- Ag2PbPuCl8 [P-1]: r²SCAN+U hull distance 34 meV atom⁻¹, ρ_calc 4.63 g/cm3